According to DFT-r2SCAN, Cu3Mo2O8(OH)2 in P-1 has a vibrational entropy (50 K) of 31 J/(mol K), a vibrational entropy (100 K) of 97 J/(mol K), a vibrational entropy (200 K) of 228 J/(mol K), a vibrational entropy (298 K) of 335 J/(mol K), a vibrational entropy (600 K) of 570 J/(mol K) and a vibrational entropy (1000 K) of 765 J/(mol K).

According to r²SCAN+U, Sn2MnBa3O9 in No. 164 has a vibrational entropy (50 K) of 20 J/(mol K), a vibrational entropy (100 K) of 84 J/(mol K), a vibrational entropy (200 K) of 224 J/(mol K), a vibrational entropy (298 K) of 338 J/(mol K), a vibrational entropy (600 K) of 573 J/(mol K) and a vibrational entropy (1000 K) of 758 J/(mol K).

At the r²SCAN+U level, Bi2NiPtO6 in R3 shows a vibrational entropy (50 K) of 24 J/(mol K), a vibrational entropy (100 K) of 70 J/(mol K), a vibrational entropy (200 K) of 161 J/(mol K), a vibrational entropy (298 K) of 236 J/(mol K), a vibrational entropy (600 K) of 391 J/(mol K) and a vibrational entropy (1000 K) of 514 J/(mol K).

At the DFT-r2SCAN level, SrMg3P4O14 in No. 14 shows a vibrational entropy (50 K) of 15 J/(mol K), a vibrational entropy (100 K) of 70 J/(mol K), a vibrational entropy (200 K) of 207 J/(mol K), a vibrational entropy (298 K) of 330 J/(mol K), a vibrational entropy (600 K) of 623 J/(mol K) and a vibrational entropy (1000 K) of 876 J/(mol K).